Compound	Space group	Method	Calculated E_gap [eV]
Br8 In2 Pb1 U1	P-1, No. 2	HSE	2.06